First-principles data

We ran r2SCAN shifted to the HSE06 gap on monoclinic Na2CePrS4 (P2/m, #10) (remark: 4f levels left out) and found that its onset of direct absorption at 1 per μm is 2.93 eV, its calculated onset above band gap is 0.11 eV, its onset of direct absorption at 10 per μm is 5.31 eV, its direct absorption at 589 nm is 0.00 per μm and its efficiency of an ideal solar cell 0.5 μm thick by direct absorption is 4.5 %.

We ran r2SCAN+rVV10 on P4/nmm TaMoN(001) on Pnma SnSe(100) and found that its shortest distance across is 2.83 Å and its interface dipole is -0.746 eV.

We ran PET-OMAD-S (machine-learned potential) on orthorhombic Sr2PdPtGe6 (Amm2, #38) (remark: without LO-TO splitting) and found that its top optical phonon is 236 cm-1.

When hexagonal DyZnTl (P63/mmc, #194) is calculated with r²SCAN, the plasma frequency is 3.55 eV, the rms Fermi velocity is 4.69 ×10⁵ m/s, the resistivity times mean free path is 22.1 ×10⁻¹⁶ Ω m², the lowest plasma frequency is 2.45 eV, the highest plasma frequency is 3.98 eV and the resistivity times mean free path along best axis is 18.5 ×10⁻¹⁶ Ω m².

We ran r2SCAN+rVV10 on amorphous 80SiO2·8.1Y2O3·11.9GeO2 (remark: a learned potential made the glass) and found that its density is 2.87 g/cm³.

When the orthorhombic YBO3 (100)/cubic antiperovskite Sr3BiN (110) heterojunction is calculated with r2SCAN+rVV10 with HSE06 band edges, the valence offset (film less substrate) is -4.07 eV and the conduction offset (film less substrate) is 2.32 eV.

When cubic Er3Cu3Sb4 (I-43d, #220) (T/K = 300) is calculated with r²SCAN, the lattice thermal conductivity is 2.0 W/(m K), the isotopically pure lattice thermal conductivity is 2.0 W/(m K), the lattice thermal conductivity in 100 nm grains is 1.4 W/(m K), the lattice thermal diffusivity is 1.1 mm²/s, the isochoric heat capacity is 1.87 MJ/(m³ K) and the heat capacity weighted anharmonic linewidth percent of frequency is 1.4.

We ran r2SCAN+rVV10 with HSE06 band edges on Se vacancy in 1T-HfSe2 (P-3m1) (in the growth that favours it most) (remark: further charges may be stable) and found that its formation energy with Fermi level at valence band top (charge +2) is -0.07 eV, its formation energy with Fermi level at valence band top (charge +1) is 1.04 eV and its formation energy with Fermi level at valence band top (charge 0) is 2.18 eV.

We ran r2SCAN with HSE06 band edges on Zr on Y's site in YCuS2 (Pnma) and found that its emission width at 300 K (hole capture at charge 0) is 0.29 eV.

We ran r2SCAN+rVV10 on tetragonal Ta4HgSe2 (I4/mmm, #139) and found that its volume is 20.2 Å³/atom.

When tetragonal CaNi4P3 (P4/mmm, #123) is calculated with r²SCAN, the mean Bader charge (Ca) is 1.36 e, the mean Bader charge (Ni) is 0.12 e and the mean Bader charge (P) is -0.61 e.

We ran HSE06 with spin–orbit coupling on AgCuZnSnSe4 (I-4) and found that its undoped Seebeck coefficient (600 K) is -449 μV/K and its undoped Seebeck coefficient (900 K) is -286 μV/K.

We ran r²SCAN on tetragonal Pb4Ga4GeS12 (P-421c, #114) (+1.2% equibiaxial strain in (001)) and found that its lowest optical phonon at the zone centre (negative if imaginary) is 27.80 cm⁻¹.

When orthorhombic BaAg7Al5 (Imm2, #44) is calculated with r²SCAN, the electrons per atom (filled shells, Ba 5p) is 6.0, the band centre from the Fermi level (filled shells, Ba 5p) is -13.26 eV, the electrons per atom (filled shells, Ag 4d) is 9.8, the band centre from the Fermi level (filled shells, Ag 4d) is -5.29 eV, the electrons per atom (filled shells, Al 3p) is 2.6 and the band centre from the Fermi level (filled shells, Al 3p) is -3.47 eV.

We ran GGA-PBEsol on rhombohedral In5SbAlP7 (R3m, #160) and found that its volume is 25.4 Å³/atom.

We ran r²SCAN on HfCuGa2 (P4/mmm) and found that its states at Fermi level with spin-orbit coupling is 0.29 per eV per atom.

When V on Nb's site in InNbO4 (P2/c) is calculated with r2SCAN with HSE06 band edges, the emission width at 300 K (hole capture at charge -1) is 0.62 eV.

When a (10-12)-oriented trigonal CaBe2As2 surface (P-3m1, #164) (As termination above Be) is calculated with r²SCAN, the calculated gap at face is 0.78 eV.

When NH4Y(SO4)2·H2O (P21/c) is calculated with r²SCAN, the elastic constant (C11) is 86.5 GPa, the elastic constant (C12) is 31.4 GPa, the elastic constant (C13) is 40.5 GPa, the elastic constant (C22) is 43.6 GPa, the elastic constant (C23) is 29.8 GPa and the elastic constant (C33) is 86.9 GPa.

When cubic TaMnCoRu (F-43m, #216) is calculated with r²SCAN, the states at the Fermi level per eV per atom of its element (Ta 5d) is 0.29, the states at the Fermi level per eV per atom of its element (Mn 3d) is 0.14, the states at the Fermi level per eV per atom of its element (Co 3d) is 0.14 and the states at the Fermi level per eV per atom of its element (Ru 4d) is 0.13.

We ran r²SCAN on tetragonal Zr2CuZn (P4/mmm, #123) and found that its permittivity at 633 nm (ε1) is -1.9 and its permittivity at 633 nm (ε2) is 21.

We ran Ziman's formula (on r2SCAN's electron-phonon coupling, with PBEsol's spin-orbit correction) on L11 PtCu (R-3m, #166) and found that its rise of the phonon-limited resistivity with temperature at 300 K in r2SCAN, with any correction for spin-orbit coupling is 0.356 % per K.

We ran r²SCAN on monoclinic Ag2BiGa2Al7S16 (C2, #5) and found that its electronic permittivity by r2SCAN is 5.22.

When tetragonal ordered In0.6Ga0.4Sb (I-4m2, #119) is calculated with r²SCAN, the lowest optical phonon at the zone centre (negative if imaginary) is 36.58 cm⁻¹, the mean lattice thermal conductivity at 300 K is 11.55 W/(m K), the lattice thermal conductivity across the c axis at 300 K is 13.01 W/(m K) and the mean lattice thermal conductivity at 300 K with a single isotope of each element is 11.65 W/(m K).

When Hf3Zr3FeSn2 (P-62m) is calculated with r²SCAN, the log moment slope with log volume is 3.49 and the hydrostatic bulk modulus is 113 GPa.

We ran HSE on tetragonal Hf6Zr3GeO20 (P-42m, #111) and found that its net moment is 0.00 μB/atom.

We ran r²SCAN on hexagonal Y10Ge3Te3 (P-62m, #189) and found that its net spin moment (with spin-orbit coupling) is 2.97 μB per formula unit.

We ran r2SCAN with HSE06 band edges on an O interstitial (O_i) in geikielite (MgTiO3) (R-3, #148) (under the most favorable growth conditions for the defect) (remark: further charges may be stable) and found that its formation energy with Fermi level at valence band top (charge -2) is 10.05 eV.

We ran HSE on trigonal Ta2WSnS8 (P3m1, #156) and found that its density of states within about 0.4 eV of the Fermi level is 0.299 states/eV per atom.

We ran r2SCAN+rVV10 on tetragonal Sr2CaPd3Sb4 (P-4m2, #115) (remark: metallic, and in good metals electrons carry most of the heat) and found that its longitudinal sound speed is 3.73 km/s, its transverse sound speed is 1.62 km/s, its mean sound speed is 1.83 km/s, its Debye temperature is 186 K and its minimum lattice thermal conductivity is 0.45 W/(m K).

We ran r2SCAN+rVV10 on monoclinic RbAgLaCl5 (C2/c, #15) and found that its volume is 31.9 Å³/atom.

When HfRh2Cu (P4/mmm) is calculated with r²SCAN, the bulk modulus is 209 GPa.